compound, space group, method, result
Mn5OF11, #1, r2SCAN+U, electron effective mass along a direction 9° from [100] 1.7 mₑ; electron m* at 20° relative to the c axis 6.7 mₑ; electron effective mass m* along a direction tilted 22° from the reciprocal axis b* 8.6 mₑ
NaHg(SO4)F, #15, DFT (r2SCAN), electron effective mass at 9° from c* 0.58 mₑ; b-axis electron effective mass 0.69 mₑ; electron effective mass along a direction 9° from [100] 0.85 mₑ
Na2WMoO6, #14, r2SCAN+U, electron effective mass perpendicular to the ab plane 0.41 mₑ; b-axis electron effective mass 0.75 mₑ; effective mass of electrons along the crystallographic a axis 0.77 mₑ
RbLiHg2F8, #2, DFT (r2SCAN), electron effective mass at 12° from [110] 8.8 mₑ; electron effective mass at 8° from [1−10] 39 mₑ
CaTa2O6, #162, DFT (r2SCAN), ab-plane effective electron mass 1.8 mₑ; electron mass parallel to the c-axis 3.1 mₑ
FeOF, I41/a, r2SCAN+U, ab-plane effective electron mass 21 mₑ; electron mass parallel to the c-axis 2.5 mₑ
Li3Ge3P7, #11, DFT (r2SCAN), electron effective mass along a direction 4° from [100] 0.22 mₑ; b-axis electron effective mass 0.47 mₑ; electron effective mass at 4° from c* 0.84 mₑ
BaSr2S3, Immm, r2SCAN+rVV10, effective mass of electrons along the crystallographic a axis 0.41 mₑ; electron mass parallel to the c-axis 0.43 mₑ; b-axis electron effective mass 0.46 mₑ
K4TlPu3O12, #69, DFT (r2SCAN), b-axis electron effective mass 3.1 mₑ; effective mass of electrons along the crystallographic a axis 4.1 mₑ; electron mass parallel to the c-axis 16 mₑ
CdI2-type VCl2, P-3m1, r2SCAN+U+rVV10, ab-plane effective electron mass 4.8 mₑ; electron mass parallel to the c-axis 14 mₑ
HfMo2O8, #164, r2SCAN+rVV10, ab-plane effective electron mass 0.74 mₑ; electron mass parallel to the c-axis 10 mₑ
KTbP2O7·2H2O, #14, DFT (r2SCAN), electron effective mass at 3° from c* 0.55 mₑ; electron effective mass along a direction 3° from [100] 0.56 mₑ; b-axis electron effective mass 0.57 mₑ